Formula & Symmetry & Functional & Unit cell volume [Å³] & Number of formula units Z \\
\hline
NaAgS & P$\bar{6}$m2 & MACE-MPA-0 (machine-learned potential) & 67.56 & 1 \\